| Compound | Symmetry | Case | Functional | Result |
|---|---|---|---|---|
| silver lanthanum tungstate (LaAgW2O8) | P-1 | - | DFT-r2SCAN | volume 14 Å³ per atom |
| β-NiB4O7 | - | - | GW (G0W0@r2SCAN) | calculated least direct gap 5.42 eV; calculated band gap with spin-orbit coupling 5.38 eV; quasiparticle weight at valence top 0.74; quasiparticle weight at conduction bottom 0.73 |
| intermetallic Ca5RhPd4 | P4/mmm | (101) surface plane, t_film = 10.3 Å | DFT-HSE06 | work function 2.8 eV |
| intermetallic Ti3Fe2Sn3 | P-62m | - | DFT-r2SCAN | magnetic moment 0.0 μB per atom |